According to r2SCAN+rVV10, SnCu4O4 [#123] has a unit cell volume of 108.5 Å³ and a number of formula units Z of 1.
According to r2SCAN, BiKFr2H2F4 [#139] has a cell volume V of 449.0 Å³ and a number of formula units Z of 2.
According to PBE, Co3MgC2 [#181] has a unit-cell volume of 171.7 Å³ and a number of atoms in the cell of 18.
According to r2SCAN, Lu4SiSe3 [#139] has a volume of the conventional unit cell of 361.4 Å³, a number of formula units Z of 2 and a volume per atom of 22.59 Å³.
At the PBEsol+D3(BJ) level, wurtzite magnesium telluride shows a unit cell volume of 128.7 Å³ and a number of atoms in the cell of 4.
At the mBEEF level, AlAg2Ti [#225] shows a volume of the conventional unit cell (16 atoms) of 260.3 Å³.
At the PBEsol level, Ag2CaS2 [#164] shows a cell volume V of 99.07 Å³ and a number of atoms in the cell of 5.
At the PET-OMat-S (machine-learned potential) level, In3GaN3As [Amm2] shows a unit cell volume of 285.2 Å³ and a number of formula units Z of 2.
According to LDA, SnHg2GeAs4 [#82] has a cell volume V of 414.0 Å³ and a number of formula units Z of 2.
According to r2SCAN, Sn3Nb12As [#47] has a volume of the conventional unit cell (16 atoms) of 291.4 Å³.
According to HISS+SOC, BiTlLi2O4 [#121] has a unit cell volume (Z = 2) of 207.2 Å³.
At the r2SCAN level, Ga2Pt4Y3 [#12] shows a volume of the unit cell (18 atoms) of 365.6 Å³.